Hf4MoPd3 (P4/mmm, no. 123)
functional: r²SCAN
energy width ΔE of the hyperbolic window: 0.00 eV
absorptive part ε2 of the interband dielectric function averaged from 800 to 2500 nm: 34

YPt4ZnAl2 (R-3m, no. 166)
functional: r²SCAN
energy width ΔE of the hyperbolic window: 0.00 eV
absorptive part ε2 of the interband dielectric function averaged from 800 to 2500 nm: 39

ScMg14Zr (P4/mmm, no. 123)
functional: r²SCAN
energy width ΔE of the hyperbolic window: 0.00 eV
absorptive part ε2 of the interband dielectric function averaged from 800 to 2500 nm: 58

Li6AuSn (R-3m, no. 166)
functional: r²SCAN
energy width ΔE of the hyperbolic window: 0.20 eV
absorptive part ε2 of the interband dielectric function averaged from 800 to 2500 nm: 19

MgPd2Ga8 (C2/m)
functional: r²SCAN
energy width ΔE of the hyperbolic window: 0.00 eV
absorptive part ε2 of the interband dielectric function averaged from 800 to 2500 nm: 64

Ca3MgNi2 (C2/m, no. 12)
functional: r2SCAN+rVV10
energy width ΔE of the hyperbolic window: 0.00 eV
absorptive part ε2 of the interband dielectric function averaged from 800 to 2500 nm: 30

BaSrPt2As2 (P-3m1, no. 164)
functional: r2SCAN+rVV10
energy width ΔE of the hyperbolic window: 0.54 eV
absorptive part ε2 of the interband dielectric function averaged from 800 to 2500 nm: 11

Ag2Zn5Al (Pbam)
functional: r²SCAN
energy width ΔE of the hyperbolic window: 0.00 eV
absorptive part ε2 of the interband dielectric function averaged from 800 to 2500 nm: 48

Ti6AuAs2 (P-62m, no. 189)
functional: r²SCAN
energy width ΔE of the hyperbolic window: 0.00 eV
absorptive part ε2 of the interband dielectric function averaged from 800 to 2500 nm: 39

SrCaRh2Zn (Imm2)
functional: r²SCAN
energy width ΔE of the hyperbolic window: 0.00 eV
absorptive part ε2 of the interband dielectric function averaged from 800 to 2500 nm: 24

YScPd4Zn2 (R-3m)
functional: r²SCAN
energy width ΔE of the hyperbolic window: 0.00 eV
absorptive part ε2 of the interband dielectric function averaged from 800 to 2500 nm: 19